VTaS4 (space group P-1)
functional: MACE-MPA-0 (machine-learned potential)
unit cell volume: 451.0 Å³
number of formula units Z: 4

C12H8N2O4S3 (space group P2_12_12)
functional: r2SCAN+rVV10
unit cell volume: 645.5 Å³
number of formula units Z: 2

Ba8Bi4O17 (space group Cm)
functional: DFT (r2SCAN)
unit cell volume: 1046 Å³
number of formula units Z: 2

AuPO2 (space group R-3m)
functional: PET-OMAD-S (machine-learned potential)
unit cell volume (hexagonal axes, Z = 3): 153.6 Å³
volume per atom: 12.80 Å³

ordered CsCl0.25Br0.75 (space group Cmmm)
functional: PET-MAD-S 1.6 (machine-learned potential)
unit cell volume: 625.6 Å³
number of atoms in the cell: 16
volume per atom: 39.10 Å³

Tb2MgGe2 (space group P4/mbm)
functional: DFT (r2SCAN)
unit cell volume: 224.5 Å³
number of formula units Z: 2

Al5N3O3 (space group Pmm2)
functional: DFT (PBEsol)
unit cell volume: 125.0 Å³
number of formula units Z: 1

Ba3HfZr2O9 (space group Cmmm)
functional: MACE-MPA-0 (machine-learned potential)
unit cell volume: 457.1 Å³
number of atoms in the cell: 30

SrMn3O4 (space group P3121)
functional: r2SCAN+U
unit cell volume (24 atoms): 339.1 Å³
volume per atom: 14.13 Å³

K4ZnP2 (space group R-3m)
functional: DFT (PBE)
unit cell volume (hexagonal axes, Z = 3): 727.9 Å³

α-Hg
functional: DFT (r2SCAN)
remark: doubtful: it relaxed to a cell whose proportions differ from the given one's by over 8%
unit cell volume (hexagonal axes): 81.57 Å³
number of atoms in the cell: 3
volume per atom: 27.19 Å³

KCdFCl2 (space group P2_1/m)
functional: hybrid DFT (HSE06)
unit cell volume: 266.9 Å³
number of atoms in the cell: 10

CsCoO2 (space group C2/c)
functional: r2SCAN+U
unit cell volume: 916.3 Å³
number of formula units Z: 12
volume per atom: 19.09 Å³

Sc4MgIr2Ga (space group R-3m)
functional: DFT (r2SCAN)
unit cell volume (hexagonal axes): 432.5 Å³
number of formula units Z: 3

ordered Mg0.5Zn0.5Se (space group P-4m2)
functional: DFT (PBEsol)
unit cell volume: 193.5 Å³
number of atoms in the cell: 8
volume per atom: 24.19 Å³

GaAlSb2 (space group R3m)
functional: SevenNet-0 (machine-learned potential)
unit cell volume (hexagonal axes): 362.5 Å³
number of formula units Z: 3